ZrIrP (Imm2) was studied in r²SCAN, where its conventional cell volume equals 195.0 Å³, its number of atoms in the cell equals 12 and its volume per atom equals 16.25 Å³.
rhombohedral BiFeO3 (R3c) was studied in r2SCANh, where its volume of the unit cell (hexagonal axes) equals 372.6 Å³ and its number of atoms in the cell equals 30.
PtCd (P4/mmm) was studied in GGA-PBEsol, where its volume of the conventional unit cell (Z = 1) equals 33.26 Å³.
ZrTaFe₂ (P4/mmm) was studied in HSE (remark: doubtful), where its volume of the unit cell equals 66.84 Å³, its number of formula units Z equals 1 and its volume per atom equals 16.71 Å³.
CuGa2Se3I (Cm) was studied in r2SCAN+rVV10, where its volume of the unit cell equals 349.2 Å³ and its number of formula units Z equals 2.
Pa₃Sb (Pm3̄m) was studied in GGA-PBE, where its unit cell volume (Z = 1) equals 97.72 Å³.
Within r²SCAN, ZrTiCo₂ (Fm3̄m) is found to have a cell volume V of 239.6 Å³ and a number of formula units Z of 4.
CdSn5Te6 (C2/m) was studied in r²SCAN, where its conventional cell volume equals 757.9 Å³ and its number of formula units Z equals 2.
Within r2SCAN+D3(BJ), C₆H₉N₃Te₂ (P2₁) is found to have a unit cell volume (Z = 2) of 506.7 Å³.
Within r2SCANh, Cu₂NiF₆ (P2₁/c) is found to have a unit cell volume (Z = 2) of 200.7 Å³.
Within HSE, Ag3TaS3Te (R3m) is found to have a cell volume (hexagonal axes) of 719.0 Å³ and a number of atoms in the cell of 24.
Ti₃Ge₂Si₂Se (I4̄m2) was studied in r²SCAN, where its unit cell volume (Z = 4) equals 505.6 Å³ and its volume per atom equals 15.80 Å³.
Sr₆Pt₂Pd (P3̄1m) was studied in MACE-MPA-0 (machine-learned potential), where its unit cell volume equals 350.6 Å³, its number of atoms in the cell equals 9 and its volume per atom equals 38.95 Å³.
Within GGA-PBE, Na₂RuO₃ (C2/m) is found to have a unit cell volume (Z = 4) of 278.9 Å³.
RbLi3In4H4 (Pm) was studied in GGA-PBEsol, where its conventional cell volume equals 277.3 Å³, its number of atoms in the cell equals 12 and its volume per atom equals 23.11 Å³.
ZrNi₂Si₂ (I4/mmm) was studied in HSE, where its conventional cell volume equals 135.0 Å³ and its number of atoms in the cell equals 10.